{"compound": "Bi2Sc2Sr2As", "space_group": "I4/mmm", "method": "r2SCAN+rVV10", "quadrupole coupling size (Sc) [MHz]": 46.7, "highest NQR line (Sc) [MHz]": 9.92, "field gradient Vzz (Bi) [×10²¹ V/m²]": -8.03, "field gradient's asymmetry (Bi)": 0.00, "quadrupole coupling size (Bi) [MHz]": 82.0, "highest NQR line (Bi) [MHz]": 13.7}
{"compound": "HgSe", "space_group": "P42/mnm", "method": "r2SCAN+rVV10", "interband ε2 (0.5 eV)": 4.3, "interband ε2 (0.75 eV)": 4.0, "interband ε2 (1 eV)": 3.7, "interband ε2 (1.25 eV)": 3.5, "interband ε2 (1.5 eV)": 3.5, "interband ε2 (2 eV)": 4.1}
{"compound": "MgCaSr2Se4", "space_group": "P2/m", "method": "r2SCAN+rVV10", "mean Bader charge (Sr) [e]": 1.49, "mean Bader charge (Ca) [e]": 1.49, "mean Bader charge (Mg) [e]": 1.69, "mean Bader charge (Se) [e]": -1.54}
{"compound": "Ga5CuTi6", "space_group": "Cmmm", "method": "r²SCAN", "log moment slope with log volume": 4.25, "hydrostatic bulk modulus [GPa]": 125}
{"compound": "LaZr3N5", "space_group": "C2/m", "system": "(10-2) surface", "method": "r²SCAN", "surface energy [J/m2]": 1.65}
{"compound": "U2MgRb2Se6", "space_group": "C2/m", "method": "r2SCAN+rVV10", "mean Bader basin volume (Rb) [Å³]": 29.2, "mean Bader basin volume (Mg) [Å³]": 6.5, "mean Bader basin volume (U) [Å³]": 20.7, "mean Bader basin volume (Se) [Å³]": 38.5}
{"compound": "MoYO4", "space_group": "C2/c", "method": "r2SCAN+U", "net magnetic moment [μB/atom]": 0.00}
{"compound": "BiSr2", "space_group": "I4/mmm", "method": "r2SCAN+rVV10", "permittivity at 633 nm (ε1)": 11, "permittivity at 633 nm (ε2)": 4.8}
{"compound": "Ta10SeS3", "space_group": "P4mm", "method": "r2SCAN+rVV10", "exfoliation energy [meV/Å²]": 40.8, "exfoliation energy [meV/atom]": 32, "layer states at Fermi level [per eV per atom]": 0.55, "layer step in vacuum level [eV]": 0.14, "layer thickness between outermost nuclei [Å]": 19.69}
{"compound": "NpAc2Na3Te6", "space_group": "C2/m", "method": "r2SCAN+rVV10", "electrons per atom (filled shells, Ac 6d)": 1.9, "electrons per atom (filled shells, Ac 5f)": 0.4, "band centre from the valence band top (filled shells, Ac 5f) [eV]": -2.45, "electrons per atom (filled shells, Np 6d)": 1.9, "electrons per atom (filled shells, Np 5f)": 4.2, "band centre from the valence band top (filled shells, Np 5f) [eV]": -0.41}
{"compound": "In3Pt12Fe", "space_group": "P4/mmm", "method": "r²SCAN", "nearest neighbours (Fe–Pt) [Å]": 2.72, "nearest neighbours (Pt–Pt) [Å]": 2.72, "nearest neighbours (Pt–In) [Å]": 2.82}
{"compound": "GaMg3Sc4(101) surface", "space_group": "P4/mmm", "system": "outermost layer Mg, subsurface Sc and Mg", "method": "r²SCAN", "work function [eV]": 3.26}
{"compound": "InEu2", "space_group": "Pnma", "method": "r²SCAN", "interband ε2 (3 eV)": 8.2, "interband ε2 (5 eV)": 5.2}
{"compound": "AlPGeS", "space_group": "P3m1", "method": "AFQMC", "cohesive energy [eV/atom]": 4.111}
{"compound": "MoLa2O6", "space_group": "P21/c", "system": "at a temperature of 300 K", "method": "r²SCAN", "frequency below which heat is carried in 100 nm grains (50%) [cm-1]": 46, "frequency below which heat is carried in 100 nm grains (90%) [cm-1]": 265}
{"compound": "PuGaRb2Cl6", "space_group": "P21/c", "method": "r2SCAN+U", "mean Bader charge (Rb) [e]": 0.88, "mean Bader charge (Ga) [e]": 0.77, "mean Bader charge (Pu) [e]": 2.05, "mean Bader charge (Cl) [e]": -0.76}
{"compound": "TiBaGeO5", "space_group": "C2/c", "method": "r²SCAN", "remark": "has imaginary modes", "electronic permittivity": 4.48, "refractive index": 2.12, "birefringence": 0.217, "reflectance below the gap": 0.128, "electronic polarisability [Å³ per formula unit]": 14.0, "highest polar longitudinal frequency [cm-1]": 806}
{"compound": "IrY3Te2", "space_group": "Immm", "method": "HSE06", "sizes of the largest moments within atomic spheres (Y) [μB]": 0.15}
{"compound": "Nb3Ta2Zr", "space_group": "P4/mmm", "method": "HSE06", "remark": "doubtful: it includes the strain energy of another functional's geometry", "formation energy [eV/atom]": 0.07}
{"compound": "Al5Pd4Y2", "space_group": "Fmmm", "method": "r²SCAN", "field gradient Vzz (Y) [×10²¹ V/m²]": 10.2, "field gradient's asymmetry (Y)": 0.05, "field gradient Vzz (Pd) [×10²¹ V/m²]": -2.79, "field gradient's asymmetry (Pd)": 0.93, "quadrupole coupling size (Pd) [MHz]": 44.5, "highest NQR line (Pd) [MHz]": 11.9}
{"compound": "Sr2Mg3Zn6", "space_group": "Cmmm", "method": "r²SCAN", "interband ε2 (3 eV)": 5.1, "interband ε2 (5 eV)": 3.0}
{"compound": "WNbSeS3", "space_group": "Pm", "method": "r2SCAN+rVV10", "states at Fermi level with spin-orbit coupling [per eV per atom]": 0.38}
{"compound": "Sr2GeSe2S2", "space_group": "Ama2", "method": "HSE06", "electronic permittivity": 5.02, "refractive index": 2.24, "birefringence": 0.112, "reflectance below the gap": 0.146, "electronic polarisability [Å³ per formula unit]": 25.5}
{"compound": "In2Cu9La3", "space_group": "Immm", "method": "r²SCAN", "interband ε2 (0.5 eV)": 105, "interband ε2 (0.75 eV)": 60, "interband ε2 (1 eV)": 43, "interband ε2 (1.25 eV)": 33, "interband ε2 (1.5 eV)": 25, "interband ε2 (2 eV)": 16}